{"formula": "Zr₂VMnGe₂", "sg": "#115", "xc": "r²SCAN", "energy above hull [meV/atom]": 15, "cohesive energy [eV/atom]": 5.22, "states at Fermi level [per eV per atom]": 0.32, "unenhanced Sommerfeld coefficient [mJ/(mol K²)]": 4.62, "density [g/cm³]": 6.99}
{"formula": "CaZr₄N₅", "sg": "#71", "xc": "r²SCAN", "energy above hull [meV/atom]": 29, "cohesive energy [eV/atom]": 6.73, "states at Fermi level [per eV per atom]": 0.26, "unenhanced Sommerfeld coefficient [mJ/(mol K²)]": 6.1, "density [g/cm³]": 6.37}
{"formula": "Ni₄SnSb₁₂", "sg": "#204", "xc": "r²SCAN", "energy above hull [meV/atom]": 73, "cohesive energy [eV/atom]": 3.15, "states at Fermi level [per eV per atom]": 0.55, "unenhanced Sommerfeld coefficient [mJ/(mol K²)]": 22.1, "density [g/cm³]": 7.62, "formation energy with spin-orbit coupling [eV/atom]": -0.062}
{"formula": "Rb₃K₂US₆", "sg": "#12", "xc": "r2SCAN+rVV10", "energy above hull [meV/atom]": 72, "cohesive energy [eV/atom]": 3.78, "states at Fermi level [per eV per atom]": 0.84, "unenhanced Sommerfeld coefficient [mJ/(mol K²)]": 23.8, "density [g/cm³]": 3.44, "formation energy with spin-orbit coupling [eV/atom]": -1.395}
{"formula": "CrMnIr6", "sg": "P-6m2", "xc": "r²SCAN", "energy above hull [meV/atom]": 46, "cohesive energy [eV/atom]": 6.39, "states at Fermi level [per eV per atom]": 0.73, "unenhanced Sommerfeld coefficient [mJ/(mol K²)]": 13.76, "density [g/cm³]": 18.98, "formation energy with spin-orbit coupling [eV/atom]": -0.208}
{"formula": "IrIn₃", "sg": "#62", "xc": "r²SCAN", "energy above hull [meV/atom]": 0.0, "cohesive energy [eV/atom]": 3.85, "states at Fermi level [per eV per atom]": 0.37, "unenhanced Sommerfeld coefficient [mJ/(mol K²)]": 3.48, "density [g/cm³]": 10.66, "formation energy with spin-orbit coupling [eV/atom]": -0.263}
{"formula": "Ni₂FeO₄", "sg": "#227", "xc": "r²SCAN", "energy above hull [meV/atom]": 0.0, "cohesive energy [eV/atom]": 4.98, "states at Fermi level [per eV per atom]": 0.37, "unenhanced Sommerfeld coefficient [mJ/(mol K²)]": 6.09, "density [g/cm³]": 5.73}
{"formula": "YBiTe", "sg": "#129", "xc": "r2SCAN+rVV10", "energy above hull [meV/atom]": 0.0, "cohesive energy [eV/atom]": 4.33, "states at Fermi level [per eV per atom]": 0.12, "unenhanced Sommerfeld coefficient [mJ/(mol K²)]": 0.84, "density [g/cm³]": 7.97, "formation energy with spin-orbit coupling [eV/atom]": -1.186}
{"formula": "ordered LaTe₀.₅Se₀.₂₅S₀.₂₅", "sg": "#10", "xc": "r2SCAN+rVV10", "energy above hull [meV/atom]": 3, "cohesive energy [eV/atom]": 5.57, "states at Fermi level [per eV per atom]": 0.36, "unenhanced Sommerfeld coefficient [mJ/(mol K²)]": 1.68, "density [g/cm³]": 6.35, "formation energy with spin-orbit coupling [eV/atom]": -2.100}
{"formula": "Co3Ge2", "sg": "Cmcm", "xc": "r²SCAN", "energy above hull [meV/atom]": 142, "cohesive energy [eV/atom]": 4.33, "states at Fermi level [per eV per atom]": 0.48, "unenhanced Sommerfeld coefficient [mJ/(mol K²)]": 5.65, "density [g/cm³]": 8.56}
{"formula": "Sc₆Ni₅Al", "sg": "#65", "xc": "r²SCAN", "energy above hull [meV/atom]": 39, "cohesive energy [eV/atom]": 4.70, "states at Fermi level [per eV per atom]": 0.70, "unenhanced Sommerfeld coefficient [mJ/(mol K²)]": 19.7, "density [g/cm³]": 5.03}
{"formula": "ZrCoZn2", "sg": "Pmmn", "xc": "r²SCAN", "energy above hull [meV/atom]": 71, "cohesive energy [eV/atom]": 3.56, "states at Fermi level [per eV per atom]": 0.59, "unenhanced Sommerfeld coefficient [mJ/(mol K²)]": 5.60, "density [g/cm³]": 7.66}